First-principles data

DFT-r2SCAN run on NiAu5Zn4 (No. 123) finished: cell volume = 152.4 Å³, number of atoms in the cell = 10, volume per atom = 15.24 Å³
r2SCAN+rVV10 run on Y2Cu2MgS5 (No. 15) finished: cell volume (Z = 16) = 2965 Å³
TM run on Li3As (No. 71) finished: cell volume = 110.0 Å³, number of formula units Z = 2
PBE+SOC run on rock salt SnTe (No. 225) finished: cell volume (Z = 4) = 267.1 Å³
DFT-r2SCAN run on Zr2CrWN4 (No. 12) finished: cell volume = 172.1 Å³, number of atoms in the cell = 16, volume per atom = 10.76 Å³
DFT-PBEsol run on TcRhGeAs (No. 26) finished: cell volume (Z = 2) = 119.5 Å³, volume per atom = 14.94 Å³
DFT-PBEsol run on Ba2Zn7In (No. 115) finished: cell volume (10 atoms) = 220.0 Å³, volume per atom = 22.00 Å³
r2SCAN+rVV10 run on RbYCuSe3 (P21/m) finished: cell volume (Z = 2) = 339.5 Å³, volume per atom = 28.29 Å³
DFT-HSE06 run on LaCu2Ag3 (No. 191) finished: cell volume (Z = 1) = 117.5 Å³
PET-OMAD-S (machine-learned potential) run on AgCdSb (No. 216) finished: cell volume = 281.1 Å³, number of atoms in the cell = 12
DFT-r2SCAN run on TaRe2 (P63/mmc) finished: cell volume (Z = 4) = 195.0 Å³
DFT-PBEsol run on Pd (No. 166) finished: cell volume (hexagonal axes) = 131.9 Å³, number of atoms in the cell = 9
DFT-r2SCAN run on Pb2SeTe (No. 25) finished: cell volume = 131.1 Å³, number of atoms in the cell = 4
DFT-r2SCAN run on Ga3B4As7 (No. 160) finished: cell volume (hexagonal axes, Z = 3) = 731.5 Å³
DFT-PBEsol run on Y3AlB (No. 221) finished: cell volume = 121.5 Å³, number of atoms in the cell = 5
HSE03 run on Cd2ZnSSe2 (No. 156) finished: cell volume (Z = 1) = 155.3 Å³
PET-MAD-S 1.6 (machine-learned potential) run on Li2SrCaMg2Si2N6 (No. 5) finished: cell volume (28 atoms) = 335.3 Å³
DFT-r2SCAN run on Ag2CuIn (No. 139) finished: cell volume (Z = 2) = 135.0 Å³, volume per atom = 16.88 Å³
PET-OMat-S (machine-learned potential) run on InGaO3 (No. 148) finished: cell volume (hexagonal axes) = 348.7 Å³, number of formula units Z = 6
PET-OMat-S (machine-learned potential) run on Zr6VCrMn8 (No. 139) finished: cell volume = 487.9 Å³, number of formula units Z = 2
SOGGA11 run on CuGe2SSe2 (No. 156) finished: cell volume = 218.2 Å³, number of atoms in the cell = 12
DFT-PBE run on Nb7Mn6B2C6 (P6/m) finished: cell volume (21 atoms) = 241.7 Å³
DFT-PBEsol run on Ta3Nb (Cmcm) finished: cell volume = 282.5 Å³, number of atoms in the cell = 16
DFT-r2SCAN run on In3GaSb4 (No. 215) finished: cell volume = 268.7 Å³, number of formula units Z = 1